Rb₃Pa₂H₂O₅ (#139) was studied in HSE, where its calculated band gap in one spin channel equals 5.36 eV. Sc₃GeS₂ (#71) was studied in r²SCAN, where its electron-phonon coupling strength equals 0.24, its relative contribution of the three lowest phonon branches to λ equals 14 %, its SC transition temperature (Tc) equals 0.00 K, its anisotropic superconducting transition temperature equals 0.00 K, its phonon-enhanced Sommerfeld coefficient equals 5.0 mJ/(K² mol of formula units) and its electronic density of states N(E_F) for both spin directions equals 0.29 per eV per atom. TiAgSn (#194) was studied in r²SCAN, where its interband contribution to ε_2 at 0.5 eV equals 36, its interband contribution to ε_2 at 0.75 eV equals 38, its interband contribution to ε_2 at 1 eV equals 38, its interband contribution to ε_2 at 1.25 eV equals 31, its interband contribution to ε_2 at 1.5 eV equals 24 and its interband contribution to ε_2 at 2 eV equals 17. Within HSE, a substitutional C impurity at the P site (C_{P}) in CdIn₄P₄Se (#160) (site 3a at 0 0 0.25) is found to have an ε(0/1−) − E_v of 0.06 eV and an E_c − ε(0/1−) of 1.19 eV.